Calculated properties

## zircon LuVO4, (310) face
r2SCAN meta-GGA results
surface energy: 0.85 J/m²

## Li2GeS3 (space group Cc), (010) surface
r2SCAN+rVV10 results
surface energy: 0.59 J/m²